DFT results

crystal & symmetry & method & result \\
\hline
Mg2LaTaO6 & R-3 & HSE & cell volume V (hexagonal axes, Z = 3) 383.6 Å³ \\
Sr$_3$Hg$_2$Tl & Cmmm, No. 65 & r²SCAN & unit-cell volume (Z = 2) 384.2 Å³ \\
ordered MgAl$_{0.75}$In$_{0.25}$ & R$\bar{3}$m, No. 166 & GGA-PBEsol & volume of the conventional unit cell (hexagonal axes, 24 atoms) 483.6 Å³ \\
NaIF$_2$ & R$\bar{3}$m, No. 166 & GGA-PBEsol & volume of the conventional unit cell (hexagonal axes, 12 atoms) 268.8 Å³; volume per atom 22.40 Å³ \\
ZrNbWN5 & Cmc21 & r²SCAN & volume of the conventional unit cell 419.8 Å³; number of atoms in the cell 32; volume per atom 13.12 Å³ \\
CdSnSi2O7 & C2 & PBE+D3(BJ) & unit-cell volume (Z = 2) 266.7 Å³ \\
CoPd & P$\bar{3}$m1, No. 164 & GGA-PBE & unit-cell volume (Z = 2) 53.28 Å³; volume per atom 13.32 Å³ \\
CaNiAl4 & Pmma & r²SCAN & conventional cell volume (Z = 2) 209.0 Å³ \\
Ga$_4$Al$_4$TeSe$_7$ & P3m1, No. 156 & PET-MAD-S 1.6+D3(BJ) (machine-learned potential) & cell volume V 404.1 Å³; number of atoms in the cell 16; volume per atom 25.25 Å³ \\
Nb$_3$Ti$_2$Mo & Amm2, No. 38 & PET-OMat-S (machine-learned potential) & volume of the unit cell (12 atoms) 208.7 Å³ \\
W2OF8 & C2/m & rVV10 & unit cell volume (Z = 2) 342.8 Å³ \\
NbRu2Zn & Fm-3m & HSE & unit cell volume (16 atoms) 230.1 Å³ \\
AgGaP$_2$SeS$_5$ & P1, No. 1 & PET-MAD-S 1.6+D3(BJ) (machine-learned potential) & unit-cell volume 208.5 Å³; number of atoms in the cell 10 \\
LiAsF$_6$ & R$\bar{3}$, No. 148 & r2SCAN+U & conventional cell volume (hexagonal axes) 276.7 Å³; number of atoms in the cell 24 \\
Mn$_4$Rh$_4$BiSb$_3$ & P$\bar{4}$3m, No. 215 & r²SCAN & unit cell volume (Z = 1) 231.4 Å³ \\
1T-HfSe$_2$ & P$\bar{3}$m1, No. 164 & rev-vdW-DF2 & volume of the unit cell 75.75 Å³; number of formula units Z 1 \\